Simulation summary

r²SCAN predicts that Al₃Cu (Pm3̄m) (remark: doubtful: it includes the strain energy of another functional's geometry) has a mixing energy relative to Cu and Al in the Fm3̄m structure of -37.02 meV atom⁻¹.